film of orthorhombic Bi2S3 (100) on orthorhombic PrScO3 (100) by r2SCAN+rVV10 → work of separation 0.70 J/m², shortest nearest-neighbor distance across the interface 2.44 Å, interface dipole Δ 0.48 eV
digallium tritelluride (Cc), Ga-site Mg, on the 4a site, fractional coordinates 0, 0.09, 0 by r2SCAN+rVV10 with HSE06 band edges → (0/1-) acceptor level above the valence band 0.03 eV, (0/1-) acceptor level below the conduction band 1.32 eV
Sr2PdPt4Ge3 (P-4m2) by r2SCAN meta-GGA → computed band gap Eg 0.00 eV
GaNi2Pt (P4/mmm) by r2SCAN meta-GGA → lowest zone-centre optic mode frequency (negative when imaginary) 114.8 cm⁻¹
Mo3W2Ta4 (P-3m1) by EAM (force field) → compression modulus 232 GPa
Ca2HgO2Br2 (C2/m) by HSE06 hybrid DFT → computed band gap Eg 4.22 eV
PtRhSr6 (Amm2) by r2SCAN+rVV10 → unscreened Drude plasma frequency ħω_p 2.40 eV, lowest principal unscreened plasma frequency 1.91 eV, lowest plasmon energy 5.90 eV, plasmonic figure of merit −ε′/ε″ at 633 nm 0.43, solar absorptance αs (opaque) 44 %, visible light transmittance of a 10 nm film 44 %
Sn2In2Au5 (C2/m) by r2SCAN meta-GGA → elastic stiffness constant C11 123 GPa, elastic stiffness constant C12 62.3 GPa, elastic stiffness constant C13 75.0 GPa, elastic stiffness constant C22 85.2 GPa, elastic stiffness constant C23 80.8 GPa, elastic stiffness constant C33 158 GPa